Computed values

monoclinic GaKO12P4 in No. 12 / DFT-r2SCAN / average Bader charge of K: 0.91 e / average Bader charge of Ga: 2.15 e / average Bader charge of P: 3.88 e / average Bader charge of O: -1.55 e
Pm-3m KZnF3(100) on P63/mmc MoS2(0001) / r2SCAN+rVV10 / work of separation (WoS): 0.449 J/m² / closest atomic contact across the interface: 2.71 angstrom / interface dipole barrier: 0.475 eV
LaAgO$_{3}$ in Ama2, orthorhombic / DFT-r2SCAN / m$_{h}$* (harmonic average over directions): 2.234 m₀
HfIr4Zn2Sn in P4/mmm / DFT-r2SCAN / plasma frequency ω$_{p}$: 4.07 eV / rms band velocity at the Fermi level: 6.18 ×10⁵ m/s / product of electrical resistivity ρ and carrier mean free path λ: 19.9 ×10⁻¹⁶ Ω m² / smallest intraband plasma frequency: 3.55 eV / largest principal plasma frequency: 4.96 eV / electrical resistivity times electron mean free path (ρ·λ) for transport along the best axis: 12.2 ×10⁻¹⁶ Ω m²
In$_{2}$Al$_{2}$N$_{3}$As in Pm, monoclinic, -2% biaxial strain parallel to (001) / DFT-r2SCAN / atomic volume: 15.0 Å³ per atom
CsHF$_{2}$ in P6$_{3}$/mmc, hexagonal / DFT-HSE06 (remark: doubtful: two programs disagree under PBEsol) / lattice parameter c: 10.20 angstrom
tilasite (CaMg(AsO$_{4}$)F), (100) facet, O-terminated, with O and CaMgAsF beneath, from the bulk band edges / DFT-HSE06 / E$_{vac}$ − E$_{VBM}$: 8.70 eV
CaNi$_{2}$P$_{2}$ in I4/mmm, tetragonal, Ca and Ni on each other's sites, charge: 0 / DFT-r2SCAN / energy cost of swapping two nearby atoms: 5.34 eV
Ruddlesden-Popper Sr$_{2}$HfO$_{4}$ in I4/mmm, tetragonal / DFT-r2SCAN / number of electrons in occupied 5d states per Hf atom: 1.8 / DOS-weighted average of E − E$_{VBM}$ over occupied Hf 5d states: -2.89 eV / number of electrons in occupied 2p states per O atom: 5.2 / DOS-weighted average of E − E$_{VBM}$ over occupied O 2p states: -1.59 eV
ZnS, Al migration by the vacancy mechanism, zinc-blende, on Zn's site, paired with a vacancy of Zn, charge -1 / RPA+ on HSE06's orbitals (remark: this method missed its lab check) / three-dimensional diffusion barrier: 1.47 eV
SiO2 in P21/c / DFT-r2SCAN / lowest zone-center optical phonon frequency (negative if imaginary): 35.35 cm-1
(10$\bar{1}$0)-oriented LaZn$_{5}$ surface in P6/mmm, hexagonal, terminated by a half layer of Zn, with 2 Zn beneath and, on the other side, terminated by a half layer of Zn, with LaZn beneath / DFT-r2SCAN / mean surface energy γ: 1.20 J/m² / average isotropic surface stress (positive = tensile): 1.0 N/m
Ti$_{2}$AuO in Cmcm, orthorhombic / DFT-r2SCAN / formation energy per atom: -1.53 eV atom⁻¹
CaY$_{2}$Cu$_{2}$AgIn$_{3}$ in Amm2, orthorhombic / DFT-r2SCAN / ħω_p (intraband, unscreened): 3.87 eV / smallest principal Drude plasma energy ħω_p: 2.94 eV / lowest plasmon frequency: 12.01 eV / −Re(ε)/Im(ε) at a wavelength of 633 nm: 0.00 / solar-weighted absorptance of an optically thick sample: 41 % / fraction of daylight transmitted by a 10-nm-thick film: 26 %
Ag$_{7}$In$_{4}$Ga in C2/m, monoclinic / DFT-r2SCAN / average Bader charge of Ag: -0.21 e / average Bader charge of In: 0.33 e / average Bader charge of Ga: 0.16 e
Rb$_{5}$CuO$_{2}$Te in P4/mmm, tetragonal / r2SCAN+rVV10 / one-dimensional rms displacement of Rb atoms at 0 K: 0.056 angstrom / one-dimensional rms displacement of Cu atoms at 0 K: 0.049 angstrom / one-dimensional rms displacement of O atoms at 0 K: 0.069 angstrom / one-dimensional rms displacement of Te atoms at 0 K: 0.048 angstrom
rhombohedral Cl8CsCu2Pt in No. 148 / r2SCAN+U+rVV10 / total DOS at the Fermi energy calculated with SOC: 0.50 per eV per atom
double perovskite Sr$_{2}$MgWO$_{6}$ in I4/m, tetragonal, holes / r2SCAN+SOC / Seebeck coefficient at 600 K and a carrier concentration of 1e+18 cm⁻³: 813 uV/K / Seebeck coefficient at 600 K and a carrier concentration of 1e+19 cm⁻³: 615 uV/K / Seebeck coefficient at 600 K and a carrier concentration of 1e+20 cm⁻³: 417 uV/K / Seebeck coefficient at 600 K and a carrier concentration of 1e+21 cm⁻³: 221 uV/K
Si2ON2 in Cmc21, Mo on Si's site / r2SCAN with HSE06 band edges (remark: further charges may be stable) / unpaired-spin count for q = +2: 0.00 / unpaired-spin count for q = +1: 1 / unpaired-spin count for q = 0: 2 / unpaired-spin count for q = -2: 2 / unpaired-spin count for q = -3: 1
orthorhombic Ga$_{2}$Se$_{3}$ in Imm2, orthorhombic, holes / r2SCAN+SOC (remark: The undoped crystal's own electrons and holes change the coefficient by 10 μV/K or more up to 10¹⁸ per cm³ at 900 K, and the second set's often at heavier doping and lower temperature too. Those values hang on the gap, and on giving electrons and holes the same relaxation time. r2SCAN usually makes a gap too narrow. HSE06 gives these bands a gap of 1.61 eV) / (PF/τ)_max (300 K): 10 ×10¹⁰ W/(m K² s) / (PF/τ)_max (600 K): 24 ×10¹⁰ W/(m K² s) / (PF/τ)_max (900 K): 35 ×10¹⁰ W/(m K² s)
Cs2Rb2BeAs2 in R-3m / r2SCAN+rVV10 / average Bader charge of Cs: 0.69 e / average Bader charge of Rb: 0.73 e / average Bader charge of Be: 1.44 e / average Bader charge of As: -2.15 e
CaZnIrO5 in C2/c / r2SCAN shifted to the HSE06 gap / n(0): 2.85 / ion-clamped dielectric constant: 8.10 / RI at 589 nm: 3.75 / optical birefringence (λ → ∞): 0.087 / birefringence (λ = 589 nm): 0.693 / direct-transition absorption onset at α = 1 × 10⁴ cm⁻¹: 1.58 eV
Ba4RhGa3 in Pmm2 / DFT-r2SCAN / optical reflectivity R at 450 nm: 49 % / optical reflectivity R at 550 nm: 50 % / optical reflectivity R at 633 nm: 50 % / optical reflectivity R at 650 nm: 49 %
Ir4SnPb3 in Imm2 / MACE-MPA-0 (machine-learned potential) / transverse acoustic velocity v$_{T}$ in polycrystalline form: 1.871 km s⁻¹ / elastic Debye temperature θ$_{D}$: 225.8 K